Compound; Space group; Functional; Elastic shear modulus [GPa]; E-modulus [GPa]
Ti4ZnN2; #63; r²SCAN; 124; 306